DFT results

compound	symmetry	method	result
CrMn4Ga	C2/m	r2SCAN meta-GGA	energy above the hull (EAH) 34 meV per atom; energy of cohesion 3.29 eV per atom; density of states at the Fermi energy 0.49 per eV per atom; bare electronic specific heat coefficient γ 6.96 mJ/(mol K²); crystal density 6.49 g/cm3
Zr2TiPtN	P4/mmm	r2SCAN meta-GGA	energy above the hull (EAH) 87 meV per atom; energy of cohesion 6.58 eV per atom; density of states at the Fermi energy 0.58 per eV per atom; bare electronic specific heat coefficient γ 6.80 mJ/(mol K²); crystal density 9.12 g/cm3; formation enthalpy with spin-orbit coupling -1.271 eV per atom